According to LDA, FeIrPt2 (Fm-3m) (remark: another spin order may be lower) has a magnetic moment of 3.1 μB per formula unit.
According to SCAN, Fe4Co3Ni (Pmmm) (remark: another spin order may be lower) has a magnetic moment of 18.13 μB per formula unit.
According to LDA, Mn2Mo2Cr3Ru (Pmmm) (remark: another spin order may be lower) has a magnetic moment of 2.73 μB per formula unit.
According to HSE06, CaVSe3 (Pnma) (remark: another spin order may be lower) has a magnetic moment of 1.01 μB per formula unit.
At the r²SCAN level, Gd2O3 (Ia-3) (remark: the magnetic order is undecided) shows a magnetic moment of 0.00 μB per formula unit.
According to r²SCAN, CuNbO3 (R3c) has a magnetic moment of 0.00 μB per formula unit.
At the PBE level, Sr2TiCoO6 (P4/mmm) shows a magnetic moment of 1.35 μB per formula unit.
At the r²SCAN level, OsSe2 (Pnnm) shows a magnetic moment of 0.00 μB per formula unit.